Simulation summary

compound & space group & method & remark & result \\
\hline
Ba1 Nb1 O8 P2 & C2/m & DFT (r2SCAN) & - & size of the Nb NMR quadrupolar coupling CQ 70.3 MHz; highest ν_NQR(Nb) 11.3 MHz; EFG Vzz (P) -3.07 ×10²¹ V/m²; electric field gradient asymmetry η at the phosphorus nucleus 0.60 \\
UAgCu4 & F-43m & hybrid DFT (HSE06) & not the ground state & density of electronic states g(E) within roughly 0.2 eV on either side of the Fermi level 1.172 states/eV per atom; spin polarization ratio near the Fermi energy 63.69 %; maximum site-projected spin moment 2.149 Bohr magnetons \\
Al6 Ca1 Y2 & P6/mmm & DFT (r2SCAN) & - & average Bader volume per Ca atom 13.9 Å³; average Bader volume per Y atom 17.0 Å³; average Bader volume per Al atom 24.2 Å³ \\
HfTe & P-6m2 & LAK & - & density of electronic states g(E) within roughly 0.2 eV on either side of the Fermi level 0.110 states/eV per atom \\